{"compound": "Hf2IrCu", "space_group": "P21/m", "method": "r²SCAN", "ħω_p [eV]": 3.05, "Fermi velocity vF (rms) [×10⁵ m/s]": 3.66, "resistivity–mean free path product (ρλ) [×10⁻¹⁶ Ω m²]": 21.1, "lowest Drude plasma frequency [eV]": 2.94, "ωp,max [eV]": 3.12, "resistivity × MFP along the best axis [×10⁻¹⁶ Ω m²]": 20.4}